According to PBEsol, Ta3Nb3In2 (I4mm) has a density of states within about 0.2 eV of the Fermi energy of 0.582 states/eV per atom, a shear modulus (VRH average) of 71.54 GPa, a Young's modulus (Voigt–Reuss–Hill average) of 187.2 GPa, an elastic constant C<sub>11</sub> of 292.9 GPa, an elastic constant C<sub>12</sub> of 99.45 GPa and an elastic constant C<sub>13</sub> of 122.7 GPa.